First-principles data

Within PBEsol+DMFT, Co$_{2}$Ni$_{8}$Zn (#12) is found to have an electronic specific heat coefficient of 196.2 mJ/(mol K²).
TaTi (Pmmm) (1 + 1 superlattice) was studied in PBEsol+DMFT, where its electronic specific heat coefficient equals 7.900 mJ/(mol K²).